Calculated properties

r2SCAN run on Mg3Au3Ga2 [C2/m, no. 12] finished: K0 = 82 GPa
r²SCAN+rVV10 run on Cs6RaBr8 [R-3] finished: volume = 45 A^3/atom
r²SCAN+rVV10 run on KNaZnTe2 [C2/c, no. 15] finished: n(Te 5p) per atom summed over filled states = 5.2, barycentre of the filled part of the Te 5p band referenced to the valence band edge Ev = -1.48 eV
HSE06+D3(BJ) run on α-SnO, B atom occupying a Sn lattice site, 1 in 16 finished: DOS near EF (about ±0.4 eV) = 0.083 states/eV per atom
EAM (force field) run on TiAu5 [Cmmm] finished: min. optical phonon freq. at Γ (imag. as negative) = 65.75 cm^-1
r²SCAN with spin–orbit coupling run on Fe2CoNi3 [Cmmm, no. 65] finished: Co orbital magnetic moment (spin quantization axis along a) = 0.069 μB, Co orbital moment for magnetization along the b axis = 0.068 μB
r2SCAN run on Sc4IrPt5 [C2/m] finished: unscreened free-electron (Drude) plasma energy = 4.07 eV, smallest principal Drude plasma energy ħω_p = 3.40 eV, position of the lowest plasmon resonance = 12.63 eV, −Re(ε)/Im(ε) at a wavelength of 633 nm = 0.21, solar energy absorption of an opaque layer = 40 %, fraction of daylight transmitted by a 10-nm-thick film = 27 %
r2SCAN run on chalcopyrite BeGeN2 finished: highest lattice vibrational frequency = 924 cm^-1, highest zone-centre LO frequency = 924 cm^-1, first moment of the normalized phonon density of states = 545 cm^-1, Debye characteristic temperature from the first moment of the phonon spectrum = 1046 K, largest gap in the phonon spectrum = 74 cm^-1, zero-point energy (ZPE) = 101.4 meV atom⁻¹